Computed values

r2SCAN run on NiPtZn (space group C2/m) finished: states at the Fermi level per eV per atom of its element (Ni 3d) = 0.88, states at the Fermi level per eV per atom of its element (Pt 5d) = 0.33, states at the Fermi level per eV per atom of its element (Zn 3d) = 0.013
r2SCAN run on LaRuZnGa2 (space group P4/mmm) finished: states at the Fermi level per eV per atom of its element (La 5d) = 1.20, states at the Fermi level per eV per atom of its element (La 4f) = 0.089, states at the Fermi level per eV per atom of its element (Ru 4d) = 0.76, states at the Fermi level per eV per atom of its element (Zn 3d) = 0.013, states at the Fermi level per eV per atom of its element (Ga 4s) = 0.008, states at the Fermi level per eV per atom of its element (Ga 4p) = 0.22